| Crystal | Space group | Case | Theory | Remark | Result |
|---|---|---|---|---|---|
| ZnLaB5O10 | P2_1/c | - | r2SCAN | - | static k value 9.6 |
| SrBa2O3 | Immm | K(Ba) defect, growth conditions most conducive to defect formation | r2SCAN with HSE06 band edges | further charges may be stable | E_f(q = -1, EF = E_VBM) 1.03 eV |